DFT results

According to DFT-HSE06, the v_{Cu} defect in Cu2HgSiTe2S2 (C2) has a transition level above valence band (0/-1) of 0.02 eV and a transition level below conduction band (0/-1) of 0.99 eV.
At the DFT-r2SCAN level, SbO(PO4) (C2/c) shows an electron Frohlich coupling of 2.13, an electron polaron binding of 162 meV, an electron polaron mass of 0.96 m_e and a mean longitudinal polar phonon of 74 meV.
According to DFT-r2SCAN, a (110) slab of alpha-Na2UO4 has a surface energy of 0.5 J/m².
According to r2SCAN+rVV10, CuAl5Te8 (C2) (at 600 K) has a median free path (heat carriers) of 47 nm, a median speed (heat carriers) of 1.9 km/s and a median lifetime (heat carriers) of 23 ps.
According to r2SCAN+rVV10, WTeSe (C2/m) has a shear modulus of 24.9 GPa, a Young's modulus of 62.9 GPa, a Poisson ratio of 0.26, a density of 9.03 g/cm³, a hydrostatic bulk modulus of 29.7 GPa and a universal anisotropy index of 7.1.
At the DFT-r2SCAN level, BaAuGa2Ge (I4mm) shows a states at Fermi level with spin-orbit coupling of 0.34 per eV per atom.
According to DFT-r2SCAN, Rb3Na4Au4 (Immm) has a daylight through a 10 nm film of 63 %, a width of hyperbolic range of 0.00 eV and a mean interband ε2 from 800 to 2500 nm of 16.
At the DFT-r2SCAN level, Rh2Ga3 (I4/mmm) shows a colour CIELAB (L*) of 71, a colour CIELAB (a*) of 2, a colour CIELAB (b*) of -4 and a colour CIELAB (C*) of 5.
At the DFT-r2SCAN level, La12ZnAl3 (P4/mmm) shows a plasma frequency of 3.46 eV, a rms Fermi velocity of 3.33 ×10⁵ m/s, a resistivity times mean free path of 15.3 ×10⁻¹⁶ Ω m², a lowest plasma frequency of 3.30 eV, a highest plasma frequency of 3.54 eV and a resistivity times mean free path along best axis of 14.4 ×10⁻¹⁶ Ω m².
According to PET-OMAD-S (machine-learned potential), Mg2ZnO3 (P-6m2) ((0001) in-plane biaxial strain of +1%) has a mean lattice thermal conductivity at 300 K of 21.93 W/(m K), a lattice thermal conductivity across the c axis at 300 K of 18.41 W/(m K), a lattice thermal conductivity along the c axis at 300 K of 28.97 W/(m K) and a mean lattice thermal conductivity at 300 K with a single isotope of each element of 22.58 W/(m K).
According to r2SCAN with HSE06 band edges, the O_{i} defect in Ba3Al4O9 (P-1) (growth conditions most conducive to defect formation) (remark: further charges may be stable) has a formation energy with Fermi level at valence band top (charge 0) of 1.59 eV, a formation energy with Fermi level at valence band top (charge -1) of 4.28 eV and a formation energy with Fermi level at valence band top (charge -2) of 6.93 eV.
At the DFT-r2SCAN level, K2CdPH (P2_1/m) shows a volume of 24 Å³ per atom.
At the DFT-r2SCAN level, Li5NBr2 (Immm) ((001) in-plane biaxial strain of +1.5%) shows an energy relative to the unstrained cell of 1.583 meV/atom and a mean in-plane stress, positive in tension of 1.214 GPa.
At the DFT-r2SCAN level, La2Y3PdPt (P-1) ((001) in-plane biaxial strain of +1.5%) shows a density of states within about 0.4 eV of the Fermi level of 1.142 states/eV per atom, an energy relative to the unstrained cell of 2.987 meV/atom and a mean in-plane stress, positive in tension of 1.049 GPa.
At the r2SCAN+rVV10 level, MgSiF6 (R-3) shows a net magnetic moment of 0.0 μB per atom.
At the r2SCAN+DMFT at 600 K with a fixed double counting level, TiNb4Te8 (P6_3/mmc) (double counting: fixed, bands: r2scan, kelvin: 600) shows a magnetic ions' share of the states at the poorer edge of the gap by DMFT, taken as 0 if there is no gap or a wide band sets it of 0.00 %.
At the DFT-r2SCAN level, ordered Hf0.5Zr0.5C (R-3m) shows a volume of 13 Å³ per atom.
According to DFT-r2SCAN, ScFe4P2 (P4_2/mnm) has a mean Bader basin volume (Sc) of 10.7 Å³, a mean Bader basin volume (Fe) of 11.4 Å³ and a mean Bader basin volume (P) of 17.5 Å³.
At the a learned potential, on a structure that the potential relaxed and DFT didn't level, BaAlSi5 (Pnma) shows a volume by a learned potential, on a structure that it relaxed and DFT didn't of 20.49 Å³ per atom, a formation energy by a learned potential, on a structure that it relaxed and DFT didn't of -0.168 eV per atom and an energy above rivals by a learned potential, on a structure that it relaxed and DFT didn't of 54 meV per atom.
According to DFT-r2SCAN, LaNiGa6 (P4/mmm) has a reflectance (450 nm) of 56 %, a reflectance (550 nm) of 56 %, a reflectance (633 nm) of 55 % and a reflectance (650 nm) of 54 %.
At the DFT-r2SCAN level, Sr3Rh2Ge7 (Cmmm) shows a mean Bader basin volume (Sr) of 18.0 Å³, a mean Bader basin volume (Rh) of 21.7 Å³ and a mean Bader basin volume (Ge) of 22.9 Å³.
According to r2SCAN+U, Ga2V2O7 (C2/c) (at 600 K) has a lattice thermal conductivity within one 100 nm grain (a) of 2.1 W/(m K), a lattice thermal conductivity within one 100 nm grain (b) of 1.9 W/(m K) and a lattice thermal conductivity within one 100 nm grain (c) of 2.1 W/(m K).
At the r2SCAN+U level, MnAlO3 (P-1) shows a net magnetic moment of 0.0 μB per atom.
At the r2SCAN with spin–orbit coupling level, CaMgMnO4F (C2/c) shows an orbital moments (spins along b, Mn) of -0.023 μB.
According to DFT-r2SCAN, ZrNb3Fe8 (P-3m1) has a density of 8.07 g/cm³, an energy above competing phases of 18 meV/atom, a cohesive energy of 5.25 eV/atom and a states at Fermi level of 0.87 per eV per atom.
According to DFT-r2SCAN, UPdGa (P-62m) has a mean Bader charge (U) of 1.40 e, a mean Bader charge (Pd) of -1.23 e and a mean Bader charge (Ga) of -0.17 e.
At the DFT-r2SCAN level, MnAu4Sn (P4/mmm) shows a sizes of spin moments (with spin-orbit coupling, Mn) of 4.26 μB.
According to r2SCAN with HSE06 band edges, the N_{Al} defect in Ca3Al2N4 (C2/c) (growth conditions most conducive to defect formation) has a formation energy with Fermi level in mid gap of 5.28 eV.
According to r2SCAN with HSE06 band edges, the Li_{Zn} defect in ZnWO4 (P2/c) has a zero phonon line (electron capture at charge 0) of 3.73 eV, a relaxation energy (electron capture at charge 0) of 1.18 eV, a mean phonon energy (electron capture at charge 0) of 58 meV, a lower bound on the Huang Rhys factor (electron capture at charge 0) of 20.4, a classical barrier to nonradiative capture (electron capture at charge 0) of 1.37 eV and an emission peak if radiative (electron capture at charge 0) of 2.55 eV.
At the r2SCAN+rVV10 level, Ru5Si3(010) (Pbam) deposited on strontium orthotitanate (001) (I4/mmm) shows a shortest distance across of 1.71 Å and an interface dipole of 3.07 eV.
At the DFT-r2SCAN level, LaPtIn (P-62m) shows a shear modulus of 31 GPa and a Young's modulus of 85 GPa.
According to r2SCAN+rVV10, nickel disilicide (110) (Fm-3m) deposited on AlGaN2(100) (Pmc2_1) [wurtzite (11-20)] has a shortest distance across of 1.81 Å and an interface dipole of 0.70 eV.